Crystal  Space group  System  Functional  Mean isomer shift against InSb [mm/s]
SnBaRb2Sb2  No. 26  recoil-free γ-ray resonance absorption by antimony-121  r2SCAN+rVV10  0.35
Pt3NiSr2Sb4  No. 115  recoil-free γ-ray resonance absorption by antimony-121  r2SCAN  0.63
Fe2VNbSb2  No. 6  recoil-free γ-ray resonance absorption by antimony-121  r2SCAN  3.12
Sr2NiIr3Sb4  P-4m2  121Sb Mössbauer spectrum  r2SCAN  1.95